Calculated properties

## Pb2As2Po5 (space group P-3m1)
r²SCAN+rVV10 results
quasi-static Q_LSPR (−ε_1/ε_2) at 633 nm: 1.6
fraction of incident sunlight absorbed by an opaque specimen: 18 %
visible light transmittance of a 10 nm film: 13 %
bandwidth of hyperbolic dispersion: 0.00 eV
⟨ε_2^inter⟩ (800–2500 nm): 104